Formula & Space group & System & Method & Result \\
\hline
titanium(IV) carbonate & P2$_1$/c, no. 14 & p-type carriers & HSE06+SOC & highest power factor normalised by the relaxation time at 300 K 16 ×10¹⁰ W/(m K² s); highest power factor normalised by the relaxation time at 600 K 26 ×10¹⁰ W/(m K² s) \\
InYBa$_2$Te$_5$ & Cmc2$_1$, no. 36 & - & r2SCAN+rVV10 & elastic constant C$_{11}$ 69.9 GPa; elastic constant C$_{12}$ 18.2 GPa; elastic constant C$_{13}$ 26.9 GPa; elastic constant C$_{22}$ 46.3 GPa; elastic constant C$_{23}$ 22.3 GPa; elastic constant C$_{33}$ 48.3 GPa \\
Ta2Mo3S10 & Cm & - & rVV10 & average volume per atom 19.0 Å3/atom \\
magnesium hydrogen selenite & P2$_1$/c, no. 14 & - & r2SCAN meta-GGA & Fröhlich coupling constant α for electrons 3.50; conduction-band polaron binding energy 259 meV; electron polaron effective mass 4.4 m0; hole Fröhlich parameter α$_h$ 7.22; mean energy of the longitudinal polar phonons 70 meV \\
Cs2AgNbS4 & Fddd & - & r2SCAN+rVV10 & max. phonon frequency 442 cm⁻¹; highest LO phonon frequency at Γ 440 cm⁻¹; average phonon wavenumber 165 cm⁻¹; Θ$_D$ from the first moment of the phonon DOS 316 K; width of the widest forbidden frequency range between phonon bands 146 cm⁻¹; vibrational zero-point energy 30.6 meV/atom \\
BeCdSSe & R3m, no. 160 & - & PET-OMat-S (machine-learned potential) & Voigt–Reuss–Hill shear modulus 21.40 GPa; polycrystalline Young's modulus (Hill) 57.20 GPa; elastic tensor component C$_{11}$ 81.20 GPa; elastic tensor component C$_{12}$ 40.16 GPa; elastic tensor component C$_{13}$ 38.67 GPa; elastic tensor component C$_{33}$ 141.8 GPa \\
GaZnCu$_2$Te$_4$ & Ama2, no. 40 & - & WC & electronic DOS in a window of about ±0.4 eV centered on the Fermi energy 0.333 states/eV per atom \\
Ga$_2$Ba$_3$O$_6$ & I4/mmm, no. 139 & CB electrons & HSE06+SOC & absolute Seebeck coefficient S(T = 300 K) at doping level N = 1e+18 cm⁻³ -399 μV/K; absolute Seebeck coefficient S(T = 300 K) at doping level N = 1e+19 cm⁻³ -210 μV/K; absolute Seebeck coefficient S(T = 300 K) at doping level N = 1e+20 cm⁻³ -74 μV/K \\